Computed values

With G0W0@r²SCAN, we obtain for Ni3PtGa4 (R3) a τ_e at 2 eV (G₀W₀) of 10.9 fs, an electron inelastic mean free path λ at 2 eV in the G0W0 approximation of 5.0 nm, an electron inelastic mean free path λ at 5 eV in the G0W0 approximation of 2.9 nm, a quasihole lifetime at 2 eV from one-shot GW of 4.0 fs and an inelastic scattering length of holes at 2 eV in the G0W0 approximation of 0.3 nm.